Calculated properties

Q: What does PBE0 give for the hydrogen-vacancy pair (Hᵢ–Vac_{O}) in α-quartz SiO₂ (remark: v_O–H_i(+3) is lower with its parts further apart; v_O–H_i(+3) may not be converged)?
A: The binding energy of the complex (positive means attraction) for Vac_{O} (q = +2) + Hᵢ (q = +1) ⇌ (Vac_{O}–Hᵢ) (q = +3) is -1.66 eV.

Task: estimate the hybrid DFT (HSE06) result for the fluorine-boron pair (FO–BSi) in sinoite (Si₂N₂O) (remark: B_Si–F_O(-2) is lower with its parts further apart; the host may rearrange around B_Si–F_O(-2)).
Answer: binding energy of the complex (positive means attraction) for n-type limit, EF = Ec -1.47 eV

Task: estimate the DFT (r2SCAN) result for the oxygen-carbon pair (Oᵢ–C_{Si}) in β-Si₃N₄ (remark: some electrons of C_Si–O_i(-6) may be the host's own; C_Si–O_i(-6) may not be converged; C_Si–O_i can rearrange into a lower defect; C_Si(-4) can rearrange into a lower defect; some electrons of C_Si(-4) may be the host's own; C_Si(-4) may not be converged; the host may rearrange around O_i(-2)).
Answer: binding energy of the complex (positive means attraction) for C_{Si} (q = -4) + Oᵢ (q = -2) ⇌ (C_{Si}–Oᵢ) (q = -6) -1.60 eV

Q: What does hybrid DFT (HSE06) give for the vacancy-boron pair (VC–BC) in 3C-SiC?
A: The binding energy of the complex (positive means attraction) for p-type limit, EF = Ev is 0.31 eV, the binding energy of the complex (positive means attraction) for EF = Ev + Eg/2 is 1.15 eV, the binding energy of the complex (positive means attraction) for n-type limit, EF = Ec is 0.64 eV and the binding energy of the complex (positive means attraction) for neutral defects is 2.02 eV.

Task: estimate the hybrid DFT (HSE06) result for the selenium-copper pair (SeAs–CuGa) in zinc-blende GaAs in No. 216.
Answer: binding energy of the complex (positive means attraction) for Cu_{Ga} (q = -1) + Se_{As} (q = +1) ⇌ (Cu_{Ga}–Se_{As}) (q = 0) 0.64 eV and binding energy of the complex (positive means attraction) for Cu_{Ga} (q = -2) + Se_{As} (q = +1) ⇌ (Cu_{Ga}–Se_{As}) (q = -1) 0.90 eV

Task: estimate the hybrid DFT (HSE06) result for the hydrogen-nitrogen pair (Hᵢ–N_{Si}) in Si-I.
Answer: binding energy of the complex (positive means attraction) for p-type limit, EF = Ev 1.03 eV, binding energy of the complex (positive means attraction) for EF = Ev + Eg/2 2.07 eV, binding energy of the complex (positive means attraction) for n-type limit, EF = Ec 1.73 eV and binding energy of the complex (positive means attraction) for neutral defects 2.45 eV

Q: What does hybrid DFT (HSE06) give for the sulfur-fluorine pair (SN–FN) in wurtzite GaN?
A: The binding energy of the complex (positive means attraction) for F_{N} (q = +2) + S_{N} (q = +1) ⇌ (F_{N}–S_{N}) (q = +3) is -0.87 eV and the binding energy of the complex (positive means attraction) for F_{N} (q = 0) + S_{N} (q = +1) ⇌ (F_{N}–S_{N}) (q = +1) is 0.85 eV.

Task: estimate the hybrid DFT (HSE06) result for the magnesium-aluminum pair (MgHf–AlHf) in HfZrO₄ in No. 7 (alloy in an ordered configuration) (remark: the host may rearrange around Al_Hf–Mg_Hf(0); the host may rearrange around Mg_Hf(0)).
Answer: binding energy of the complex (positive means attraction) for Al_{Hf} (q = 0) + Mg_{Hf} (q = 0) ⇌ (Al_{Hf}–Mg_{Hf}) (q = 0) 1.49 eV

Q: What does hybrid DFT (HSE06) give for the hafnium-gallium pair (HfZr–GaZr) in baddeleyite (ZrO₂)?
A: The binding energy of the complex (positive means attraction) for EF = Ev + Eg/2 is 0.01 eV, the binding energy of the complex (positive means attraction) for n-type limit, EF = Ec is 0.01 eV and the binding energy of the complex (positive means attraction) for neutral defects is 0.01 eV.

Q: What does hybrid DFT (HSE06) give for the vacancy-zinc pair (VP–ZnIn) in ZB InP?
A: The binding energy of the complex (positive means attraction) for p-type limit, EF = Ev is 1.26 eV, the binding energy of the complex (positive means attraction) for EF = Ev + Eg/2 is 0.75 eV, the binding energy of the complex (positive means attraction) for n-type limit, EF = Ec is 0.21 eV and the binding energy of the complex (positive means attraction) for neutral defects is 1.96 eV.

Task: estimate the PBE0 result for the silicon-oxygen pair (SiAl–ON) in wurtzite AlN.
Answer: binding energy of the complex (positive means attraction) for O_{N} (q = +1) + Si_{Al} (q = +1) ⇌ (O_{N}–Si_{Al}) (q = +2) -1.11 eV and binding energy of the complex (positive means attraction) for O_{N} (q = -1) + Si_{Al} (q = +1) ⇌ (O_{N}–Si_{Al}) (q = 0) 1.53 eV

Q: What does hybrid DFT (HSE06) give for the vacancy-sulfur pair (VP–SP) in cubic GaP (remark: S_P–v_P(-2) can rearrange into a lower defect; S_P–v_P can rearrange into a lower defect; v_P(-3) can rearrange into a lower defect; v_P can rearrange into a lower defect; a lower state of v_P(-3) may be missing)?
A: The binding energy of the complex (positive means attraction) for S_{P} (q = +1) + Vac_{P} (q = -3) ⇌ (S_{P}–Vac_{P}) (q = -2) is 1.18 eV.

Q: What does hybrid DFT (HSE06) give for the gallium-gallium pair (GaIn–GaIn) in c-In₂O₃?
A: The binding energy of the complex (positive means attraction) for Fermi level at the host's own trapped hole's level is 0.07 eV, the binding energy of the complex (positive means attraction) for EF = Ev + Eg/2 is -0.13 eV, the binding energy of the complex (positive means attraction) for n-type limit, EF = Ec is -0.13 eV and the binding energy of the complex (positive means attraction) for neutral defects is -0.13 eV.

Q: What does PBE0 give for the hydrogen-nitrogen pair (Hᵢ–N_{O}) in rock-salt MgO (remark: N_O–H_i(+4) may not be converged)?
A: The binding energy of the complex (positive means attraction) for N_{O} (q = +3) + Hᵢ (q = +1) ⇌ (N_{O}–Hᵢ) (q = +4) is -0.60 eV.

Q: What does hybrid DFT (HSE06) give for the nitrogen-magnesium pair (NO–MgZn) in monoclinic InGaZnO₄ in No. 10 (alloy in an ordered configuration) (remark: Mg_Zn–N_O(+4) has rearranged away from the named sites; Mg_Zn–N_O(+4) may not be converged; N_O(+4) may not be converged)?
A: The binding energy of the complex (positive means attraction) for Mg_{Zn} (q = 0) + N_{O} (q = +4) ⇌ (Mg_{Zn}–N_{O}) (q = +4) is -0.67 eV.

Q: What does DFT (r2SCAN) give for the tantalum-oxygen pair (TaW–OSe) in 2H-WSe₂?
A: The binding energy of the complex (positive means attraction) for O_{Se} (q = 0) + Ta_{W} (q = -1) ⇌ (O_{Se}–Ta_{W}) (q = -1) is 0.24 eV.

Q: What does hybrid DFT (HSE06) give for the yttrium-aluminum pair (YHf–AlSi) in zircon-type HfSiO₄ (remark: the host may rearrange around Al_Si–Y_Hf(+1))?
A: The binding energy of the complex (positive means attraction) for Al_{Si} (q = +1) + Y_{Hf} (q = 0) ⇌ (Al_{Si}–Y_{Hf}) (q = +1) is 0.56 eV.

Q: What does PBE0 give for the yttrium-scandium pair (YHf–ScHf) in monoclinic HfO₂?
A: The binding energy of the complex (positive means attraction) for Sc_{Hf} (q = 0) + Y_{Hf} (q = 0) ⇌ (Sc_{Hf}–Y_{Hf}) (q = 0) is 1.13 eV and the binding energy of the complex (positive means attraction) for Sc_{Hf} (q = -1) + Y_{Hf} (q = -1) ⇌ (Sc_{Hf}–Y_{Hf}) (q = -2) is -0.17 eV.

Q: What does hybrid DFT (HSE06) give for the oxygen-germanium pair (Oᵢ–Ge_{Y}) in cubic Y₂O₃ in No. 206 (remark: the host may rearrange around Ge_Y–O_i(+3))?
A: The binding energy of the complex (positive means attraction) for Fermi level at the host's own trapped hole's level is 0.53 eV.

Task: estimate the hybrid DFT (HSE06) result for the vacancy-fluorine pair (VLa–FO) in hexagonal La₂O₃ in No. 164 (remark: F_O–v_La can rearrange into a lower defect).
Answer: binding energy of the complex (positive means attraction) for F_{O} (q = +1) + Vac_{La} (q = -3) ⇌ (F_{O}–Vac_{La}) (q = -2) 0.62 eV and binding energy of the complex (positive means attraction) for F_{O} (q = -1) + Vac_{La} (q = -3) ⇌ (F_{O}–Vac_{La}) (q = -4) 0.19 eV

Task: estimate the hybrid DFT (HSE06) result for Na on Ca's site next to a vacancy of Ca in CaF2 in Fm-3m (remark: Na_Ca–v_Ca(-3) may not be converged).
Answer: binding energy of the complex (positive means attraction) for Na_{Ca} (q = -1) + Vac_{Ca} (q = -2) ⇌ (Na_{Ca}–Vac_{Ca}) (q = -3) -1.02 eV

Q: What does hybrid DFT (HSE06) give for the carbon-phosphorus pair (Cᵢ–P_{C}) in cubic C in No. 227?
A: The binding energy of the complex (positive means attraction) for P_{C} (q = +1) + Cᵢ (q = +1) ⇌ (P_{C}–Cᵢ) (q = +2) is -0.03 eV.

Task: estimate the hybrid DFT (HSE06) result for the indium-arsenic pair (InCd–AsTe) in sphalerite-type CdTe (remark: the host may rearrange around As_Te(+1)).
Answer: binding energy of the complex (positive means attraction) for p-type limit, EF = Ev 0.23 eV

Task: estimate the PBE0 result for the zinc-sulfur pair (Znᵢ–S_{O}) in zincite (ZnO).
Answer: binding energy of the complex (positive means attraction) for S_{O} (q = 0) + Znᵢ (q = +2) ⇌ (S_{O}–Znᵢ) (q = +2) 0.24 eV

Task: estimate the hybrid DFT (HSE06) result for the hydrogen-nitrogen pair (Hᵢ–N_{O}) in rhombohedral perovskite LaAlO₃.
Answer: binding energy of the complex (positive means attraction) for neutral defects 4.96 eV

Task: estimate the DFT (r2SCAN) result for the vacancy-tellurium pair (VSb–TeSb) in GaSb-I (remark: Te_Sb–v_Sb(0) can rearrange into a lower defect; the host may rearrange around Te_Sb–v_Sb(0); Te_Sb–v_Sb can rearrange into a lower defect; v_Sb(-1) can rearrange into a lower defect; v_Sb can rearrange into a lower defect).
Answer: binding energy of the complex (positive means attraction) for Te_{Sb} (q = +1) + Vac_{Sb} (q = -1) ⇌ (Te_{Sb}–Vac_{Sb}) (q = 0) 0.70 eV

Q: What does DFT (r2SCAN) give for the oxygen-antimony pair (Oᵢ–Sb_{Si}) in zinc-blende SiGe (alloy in an ordered configuration)?
A: The binding energy of the complex (positive means attraction) for Sb_{Si} (q = +1) + Oᵢ (q = 0) ⇌ (Sb_{Si}–Oᵢ) (q = +1) is -0.06 eV.

Q: What does hybrid DFT (HSE06) give for the gallium-nitrogen pair (Gaᵢ–N_{O}) in monoclinic Ga₂O₃ (remark: N_O–Ga_i(+4) may not be converged)?
A: The binding energy of the complex (positive means attraction) for N_{O} (q = +1) + Gaᵢ (q = +3) ⇌ (N_{O}–Gaᵢ) (q = +4) is -0.59 eV.

Task: estimate the DFT (r2SCAN) result for B on Be's site next to a vacancy of O in wurtzite BeO in P63mc (remark: B_Be–v_O can rearrange into a lower defect).
Answer: binding energy of the complex (positive means attraction) for B_{Be} (q = +1) + Vac_{O} (q = +2) ⇌ (B_{Be}–Vac_{O}) (q = +3) -1.20 eV, binding energy of the complex (positive means attraction) for B_{Be} (q = +1) + Vac_{O} (q = 0) ⇌ (B_{Be}–Vac_{O}) (q = +1) 0.22 eV and binding energy of the complex (positive means attraction) for B_{Be} (q = -1) + Vac_{O} (q = 0) ⇌ (B_{Be}–Vac_{O}) (q = -1) 1.65 eV

Q: What does PBE0 give for F on O's site next to Ga on Al's site in theta-Al2O3 in C2/m?
A: The binding energy of the complex (positive means attraction) for F_{O} (q = +1) + Ga_{Al} (q = 0) ⇌ (F_{O}–Ga_{Al}) (q = +1) is -0.03 eV and the binding energy of the complex (positive means attraction) for F_{O} (q = -1) + Ga_{Al} (q = 0) ⇌ (F_{O}–Ga_{Al}) (q = -1) is 1.75 eV.

Q: What does DFT (r2SCAN) give for the vacancy-phosphorus pair (VSi–PSi) in tetragonal ZrSiO₄ in No. 141 (remark: P_Si–v_Si can rearrange into a lower defect; the host may rearrange around v_Si(-1); v_Si can rearrange into a lower defect)?
A: The binding energy of the complex (positive means attraction) for P_{Si} (q = +1) + Vac_{Si} (q = -1) ⇌ (P_{Si}–Vac_{Si}) (q = 0) is 0.05 eV.